Formula  Symmetry  Theory  Remark  Result
Ca3Ge2P4  P21/c, No. 14  r2SCAN + spin-orbit coupling  The undoped crystal's own electrons and holes change the coefficient by 10 μV/K or more up to 10¹⁸ per cm³ at 900 K, and the second set's often at heavier doping and lower temperature too. Those values hang on the gap, and on giving electrons and holes the same relaxation time. r2SCAN usually makes a gap too narrow. HSE06 gives these bands a gap of 1.37 eV  intrinsic electron or hole concentration at 600 K 4.5e+15 cm⁻³; intrinsic electron or hole concentration at 900 K 2.3e+17 cm⁻³
Cs2Pd3Se4  Fmmm  HSE06 + spin-orbit coupling  -  intrinsic electron or hole concentration at 900 K 5.6e+15 cm⁻³
1T-zirconium diselenide  -  r2SCAN + spin-orbit coupling  The undoped crystal's own electrons and holes change the coefficient by 10 μV/K or more up to 10¹⁹ per cm³ at 600 K and up to 10¹⁹ at 900 K, and the second set's often at heavier doping and lower temperature too. Those values hang on the gap, and on giving electrons and holes the same relaxation time. r2SCAN usually makes a gap too narrow. HSE06 gives these bands a gap of 0.80 eV  intrinsic electron or hole concentration at 300 K 2.5e+15 cm⁻³; intrinsic electron or hole concentration at 600 K 9.4e+17 cm⁻³; intrinsic electron or hole concentration at 900 K 9.3e+18 cm⁻³
TiAg4Se4  I-42m, No. 121  r2SCAN + spin-orbit coupling  The undoped crystal's own electrons and holes change the coefficient by 10 μV/K or more up to 10¹⁸ per cm³ at 900 K, and the second set's often at heavier doping and lower temperature too. Those values hang on the gap, and on giving electrons and holes the same relaxation time. r2SCAN usually makes a gap too narrow  intrinsic electron or hole concentration at 600 K 1.1e+15 cm⁻³; intrinsic electron or hole concentration at 900 K 1.5e+17 cm⁻³
Sc2Se3  R-3  HSE06 + spin-orbit coupling  -  intrinsic electron or hole concentration at 900 K 5.5e+15 cm⁻³
In2Cu2SiS6  Cc, No. 9  HSE06 + spin-orbit coupling  -  intrinsic electron or hole concentration at 900 K 2.1e+15 cm⁻³
C8H5N4NaO4  P-1, No. 2  r2SCAN + spin-orbit coupling  The holes are so heavy that they may hop rather than move in bands, which the calculation assumes  intrinsic electron or hole concentration at 900 K 2e+16 cm⁻³
ordered In0.25Ga0.75Sb  P-43m, No. 215  r2SCAN + spin-orbit coupling  The undoped crystal's own electrons and holes change the coefficient by 10 μV/K or more up to 10¹⁹ per cm³ at 300 K, up to 10¹⁹ at 600 K and up to 10¹⁹ at 900 K, and the second set's often at heavier doping and lower temperature too. Those values, of which some even have their sign reversed, hang on the gap, and on giving electrons and holes the same relaxation time. r2SCAN can close a real gap  intrinsic electron or hole concentration at 300 K 2.6e+17 cm⁻³; intrinsic electron or hole concentration at 600 K 1.5e+18 cm⁻³; intrinsic electron or hole concentration at 900 K 6e+18 cm⁻³
AgNbS3  Cmcm  HSE06 + spin-orbit coupling  -  intrinsic electron or hole concentration at 300 K 4.2e+16 cm⁻³; intrinsic electron or hole concentration at 600 K 1.9e+18 cm⁻³; intrinsic electron or hole concentration at 900 K 9.2e+18 cm⁻³
HgGeSe  Pmn21, No. 31  r2SCAN + spin-orbit coupling  The undoped crystal's own electrons and holes change the coefficient by 10 μV/K or more up to 10¹⁹ per cm³ at 600 K and up to 10²⁰ at 900 K, and the second set's often at heavier doping and lower temperature too. Those values, of which some even have their sign reversed, hang on the gap, and on giving electrons and holes the same relaxation time. r2SCAN usually makes a gap too narrow. HSE06 gives these bands a gap of 0.45 eV  intrinsic electron or hole concentration at 300 K 1.5e+16 cm⁻³; intrinsic electron or hole concentration at 600 K 1.6e+18 cm⁻³; intrinsic electron or hole concentration at 900 K 1e+19 cm⁻³
Nb2Se9  P-1, No. 2  HSE06 + spin-orbit coupling  -  intrinsic electron or hole concentration at 900 K 6.3e+16 cm⁻³
MgPTe3  C2/m, No. 12  r2SCAN + spin-orbit coupling  The undoped crystal's own electrons and holes change the coefficient by 10 μV/K or more up to 10¹⁸ per cm³ at 900 K, and the second set's often at heavier doping and lower temperature too. Those values hang on the gap, and on giving electrons and holes the same relaxation time. r2SCAN usually makes a gap too narrow. HSE06 gives these bands a gap of 1.44 eV  intrinsic electron or hole concentration at 600 K 4.6e+15 cm⁻³; intrinsic electron or hole concentration at 900 K 2.9e+17 cm⁻³
La2PdS3  C2/c  r2SCAN + spin-orbit coupling  -  intrinsic electron or hole concentration at 900 K 3.4e+16 cm⁻³
GaInCu2S4  I-4, No. 82  r2SCAN + spin-orbit coupling  The undoped crystal's own electrons and holes change the coefficient by 10 μV/K or more up to 10¹⁹ per cm³ at 900 K, and the second set's often at heavier doping and lower temperature too. Those values hang on the gap, and on giving electrons and holes the same relaxation time. r2SCAN usually makes a gap too narrow. HSE06 gives these bands a gap of 1.67 eV  intrinsic electron or hole concentration at 600 K 1.6e+16 cm⁻³; intrinsic electron or hole concentration at 900 K 4.4e+17 cm⁻³
LaTeF  P63/mmc  r2SCAN + spin-orbit coupling  The undoped crystal's own electrons and holes change the coefficient by 10 μV/K or more up to 10¹⁸ per cm³ at 900 K, and the second set's often at heavier doping and lower temperature too. Those values hang on the gap, and on giving electrons and holes the same relaxation time. r2SCAN usually makes a gap too narrow. HSE06 gives these bands a gap of 1.36 eV  intrinsic electron or hole concentration at 600 K 1.3e+15 cm⁻³; intrinsic electron or hole concentration at 900 K 7.1e+16 cm⁻³
zinc tin arsenide (ZnSnAs2)  R3m, No. 160  HSE06 + spin-orbit coupling  -  intrinsic electron or hole concentration at 300 K 8.5e+17 cm⁻³; intrinsic electron or hole concentration at 600 K 4.4e+18 cm⁻³; intrinsic electron or hole concentration at 900 K 1.2e+19 cm⁻³